Q: What does r²SCAN give for ScMoC₂ (space group No. 166)?
A: The DOS at E_F is 0.43 per eV per atom.

Q: What does r²SCAN give for MoBe12 (space group I4/mmm)?
A: The DOS at E_F is 0.12 per eV per atom.

Q: What does r²SCAN give for Ti₂IrPd (space group No. 225)?
A: The DOS at E_F is 0.88 per eV per atom.

Task: estimate the r²SCAN result for VCo₃Pt₁₂ (space group No. 123).
Answer: DOS at E_F 0.91 per eV per atom

Task: estimate the r2SCAN+rVV10 result for Cu₃Te₄ (space group No. 12).
Answer: DOS at E_F 0.42 per eV per atom

Q: What does r²SCAN give for HoNi5Si3 (space group Pnma)?
A: The DOS at E_F is 0.43 per eV per atom.

Task: estimate the r²SCAN result for Y₂RhB₆ (space group No. 55).
Answer: DOS at E_F 0.36 per eV per atom

Q: What does r²SCAN give for YSc₂Se₃ (space group No. 71)?
A: The DOS at E_F is 0.55 per eV per atom.

Task: estimate the r²SCAN result for PdCuAs (space group I4mm).
Answer: DOS at E_F 0.38 per eV per atom

Task: estimate the r²SCAN result for SrPtGa₂ (space group No. 63).
Answer: DOS at E_F 0.47 per eV per atom

Task: estimate the r²SCAN result for CsMg4Pb2 (space group R-3m).
Answer: DOS at E_F 0.30 per eV per atom

Q: What does r²SCAN give for Hf4S (space group P2/c)?
A: The DOS at E_F is 0.52 per eV per atom.